r2SCAN gives Y₄C₇ in P2₁/c (300 K) a cubic forces at classical thermal displacements percent of harmonic of 15, a four phonon percent of heat carrying phonons scattering of 6 and a tunnelling percent of conductivity of 6.
r2SCAN+U gives BiFe2InO6 in R3 (at 600 K) a cubic forces at classical thermal displacements percent of harmonic of 23, a four phonon percent of heat carrying phonons scattering of 13 and a tunnelling percent of conductivity of 29.
r2SCAN predicts that orthorhombic HfCaO₃ in Pnma (600 K) has a cubic forces at classical thermal displacements percent of harmonic of 20, a four phonon percent of heat carrying phonons scattering of 18 and a tunnelling percent of conductivity of 26.
r2SCAN gives inverse spinel Ga₂MgO₄ in Imma (600 K) a cubic forces at classical thermal displacements percent of harmonic of 22, a four phonon percent of heat carrying phonons scattering of 6 and a tunnelling percent of conductivity of 5.